formula	space group	method	result
CsF3	No. 166	HSE06	conventional cell volume (hexagonal axes) 242.5 Å³; number of formula units Z 3
Co2InB2	No. 65	r2SCAN	conventional cell volume (Z = 2) 101.6 Å³
Fe2GaN	P21	PET-OMat-S (machine-learned potential)	conventional cell volume 88.25 Å³; number of atoms in the cell 8
CoCdSb2S2	No. 6	LDA	conventional cell volume (6 atoms) 119.1 Å³; volume per atom 19.85 Å³
CeRh3	No. 221	PBE0	conventional cell volume 64.36 Å³; number of formula units Z 1
MgSnO3	No. 63	MACE-MPA-0+D3(BJ) (machine-learned potential)	conventional cell volume (20 atoms) 218.5 Å³
HfNb2MoB4	No. 12	SevenNet-l3i5 (machine-learned potential)	conventional cell volume 201.6 Å³; number of atoms in the cell 16
1T-Sc2CCl2	P-3m1	rVV10	conventional cell volume (Z = 1) 91.41 Å³
CuIn2S4	No. 227	PBEsol	conventional cell volume 1140 Å³; number of formula units Z 8; volume per atom 20.35 Å³
TiGeO4	No. 13	r2SCANh	conventional cell volume 115.0 Å³; number of formula units Z 2
Sb2O3	No. 62	PBE	conventional cell volume 389.8 Å³; number of atoms in the cell 20
SrLaSn2	No. 123	r2SCAN	conventional cell volume 125.1 Å³; number of atoms in the cell 4